r²SCAN and r²SCAN+rVV10 run on lizardite-1T (Mg3Si2O5(OH)4) (remark: signs depend on the cell's orientation) finished: electro-optical coefficient r33 = 2.28 pm/V, electro-optical coefficient r13 = 0.49 pm/V, electro-optical coefficient r11 = 0.19 pm/V, electro-optical coefficient r51 = -0.14 pm/V
DFT-HSE06 run on GaAl7O12 (space group R-3), Mg on Al's site, site 18f at 0.0 0.5 0.15 (remark: further charges may be stable) finished: emission linewidth at 300 K for electron capture by the 0 charge state = 0.81 eV
DFT-r2SCAN run on tetragonal Li2BaCd4 (space group #139) finished: calculated electronic band gap = 0.0 eV
HSE06 + spin-orbit coupling run on Gd2S3-type Y2O3, holes finished: highest power factor normalised by the relaxation time at 300 K = 23 ×10¹⁰ W/(m K² s), highest power factor normalised by the relaxation time at 600 K = 33 ×10¹⁰ W/(m K² s), highest power factor normalised by the relaxation time at 900 K = 37 ×10¹⁰ W/(m K² s)